Calculated properties

## TaTiMo$_{10}$ (space group #139)
MACE-MPA-0 (machine-learned potential) results
cell volume V (Z = 2): 382.0 Å³
volume per atom: 15.92 Å³

## TaMoN2 (space group R-3m)
GGA-PBE results
unit cell volume (hexagonal axes): 126.3 Å³
number of atoms in the cell: 12

## HgZnSe$_2$ (space group #156)
PET-OMat-S (machine-learned potential) results
unit cell volume: 108.4 Å³
number of formula units Z: 1

## Sr-celsian (SrAl$_2$Si$_2$O$_8$) (space group #15)
r2SCAN meta-GGA results
volume of the unit cell: 1408 Å³
number of atoms in the cell: 104